Computed values

formula & symmetry & functional & remark & result \\
\hline
CuMg$_3$Sc$_4$ & P4/mmm & vdW-DF-cx & - & cell volume V (Z = 1) 171.8 Å³ \\
Ga$_2$Y & P6/mmm & BEEF-vdW & - & unit cell volume 63.87 Å³; number of formula units Z 1 \\
Be4IrIn & F-43m & SevenNet-0+D3(BJ) (machine-learned potential) & - & unit cell volume 246.2 Å³; number of formula units Z 4 \\
LiW2BO8 & P21 & r2SCAN & - & volume of the unit cell (Z = 2) 283.9 Å³ \\
selenium dioxide & Pmc2$_1$ & rev-vdW-DF2 & doubtful: it relaxed to a cell whose proportions differ from the given one's by over 8% & cell volume 170.8 Å³; number of formula units Z 4 \\
GeSnC & I4$_1$md & PET-MAD-S 1.6 (machine-learned potential) & - & conventional cell volume 216.0 Å³; number of atoms in the cell 12 \\
PtCaN & P4/mmm & rev-vdW-DF2 & - & unit cell volume 49.34 Å³; number of atoms in the cell 3 \\
zinc blende aluminum phosphide & - & RPBE & - & unit cell volume 170.4 Å³; number of atoms in the cell 8 \\
GeSb$_2$Se$_2$Te$_2$ & R3m & rev-vdW-DF2 & - & unit cell volume (hexagonal axes) 597.4 Å³; number of atoms in the cell 21 \\
InGaSeTe & P63mc & rVV10 & - & unit cell volume 250.5 Å³; number of formula units Z 2 \\
Zn$_3$Ni$_8$GeSi$_{12}$ & Imm2 & r2SCAN & - & volume of the unit cell (Z = 2) 636.5 Å³ \\
LaV$_3$SiBi & Amm2 & r2SCAN & - & unit-cell volume 752.8 Å³; number of formula units Z 6 \\
Mg$_2$Cs$_2$Te$_2$Se & C2/m & r2SCAN+rVV10 & - & unit cell volume 521.2 Å³; number of atoms in the cell 14; volume per atom 37.23 Å³ \\
K$_3$Te$_7$ & C2/m & r2SCAN & - & conventional cell volume 1589 Å³; number of formula units Z 4 \\
Pt2Mo-type Ni$_2$Mo & - & r2SCAN & - & conventional cell volume (Z = 2) 72.12 Å³; volume per atom 12.02 Å³ \\
ScCuRbF$_6$ & P312 & MS-B86bl & - & cell volume V (9 atoms) 166.6 Å³ \\
Ga$_3$Os & P4$_2$/mnm & r2SCAN & - & unit cell volume (Z = 4) 285.3 Å³ \\
SnZrHfS$_6$ & P3m1 & LDA & - & unit cell volume 190.0 Å³; number of atoms in the cell 9 \\
CaPd5 & P6/mmm & LDA & - & volume of the conventional unit cell (Z = 1) 102.0 Å³ \\
Pd$_2$YLaMg$_2$Si$_4$ & C222 & HISS & - & cell volume V (20 atoms) 369.1 Å³; volume per atom 18.46 Å³ \\
PtPd$_2$Ni$_2$ & Immm & r2SCAN & - & unit cell volume (10 atoms) 134.5 Å³; volume per atom 13.45 Å³ \\
PbSnTl$_2$S$_3$ & Cm & r2SCAN & - & unit cell volume (Z = 2) 395.0 Å³ \\
Hf4Te3Se5 & Pm & SevenNet-l3i5 (machine-learned potential) & - & unit cell volume 335.1 Å³; number of atoms in the cell 12 \\
Ru$_3$TiO$_6$ & P$\bar{1}$ & r2SCAN+U & - & unit cell volume (Z = 8) 868.0 Å³ \\
CoRuSi$_4$ & P4/mmm & PET-OMat-S (machine-learned potential) & - & conventional cell volume 84.43 Å³; number of formula units Z 1 \\
PtBaS$_6$ & R$\bar{3}$ & r2SCAN & - & volume of the conventional unit cell (hexagonal axes) 525.8 Å³; number of atoms in the cell 24 \\
spinel GeSi$_2$N$_4$ & - & PET-OMAD-S (machine-learned potential) & - & unit cell volume 491.7 Å³; number of formula units Z 8; volume per atom 8.780 Å³ \\
GaVRu$_2$ & Fm$\bar{3}$m & r2SCAN & - & unit cell volume (16 atoms) 213.1 Å³; volume per atom 13.32 Å³ \\
Rb$_3$CrO$_7$C$_2$ & Cmmm & PBE+U & - & volume of the conventional unit cell (Z = 2) 410.8 Å³; volume per atom 15.80 Å³ \\
Ca4P2O & I4/mmm & LDA & - & unit cell volume (Z = 2) 286.4 Å³ \\
IrCo$_3$Ti$_2$ & R$\bar{3}$m & MS-B86bl & - & cell volume V (hexagonal axes) 230.5 Å³; number of atoms in the cell 18; volume per atom 12.81 Å³ \\
Nb$_2$SnBaO$_8$ & C2/m & r2SCAN & - & cell volume 415.4 Å³; number of formula units Z 2 \\